First-principles data

When BiLa2Sn [Cmcm, #63] is calculated with r2SCAN meta-GGA, the DOS at EF is 0.50 per eV per atom.